Computed values

CuScSnTe3 (space group P2_1/m)
functional: r2SCAN+rVV10
energy above hull: 50 meV/atom
cohesive energy: 3.88 eV/atom
density: 6.21 g/cm³
formation energy with spin-orbit coupling: -0.652 eV/atom

HoPaN2Se (space group I4mm)
functional: r2SCAN shifted to the HSE06 gap
refractive index at long wavelengths: 2.88
electronic permittivity: 8.27
refractive index at 589 nm: 3.17
birefringence at long wavelengths: 0.279
birefringence at 589 nm: 0.374
onset of direct absorption at 1 per μm: 2.66 eV

La3ZnIn2 (space group P-3m1)
functional: r²SCAN
wavelength (dip in reflectance): 390 nm
reflectance (dip in reflectance): 49 %

BaYAgTe3 (space group Cmcm)
functional: r2SCAN+rVV10
vibrational free energy (50 K): 16 meV/atom
vibrational free energy (100 K): 8 meV/atom
vibrational free energy (200 K): -23 meV/atom
vibrational free energy (298 K): -66 meV/atom
vibrational free energy (600 K): -242 meV/atom
vibrational free energy (1000 K): -535 meV/atom